{"compound": "Sr2In3Ge", "space_group": "Cm", "method": "r2SCAN", "bulk resistivity times mean free path along the axis where the product is largest [×10⁻¹⁶ Ω m²]": 42.0}
{"compound": "Sr2HfSnO6", "space_group": "Fm-3m, #225", "method": "r2SCAN", "per-atom electron population of the occupied O(2p) states": 5.1, "barycentre of the filled part of the O 2p band referenced to the valence band edge Ev [eV]": -1.90}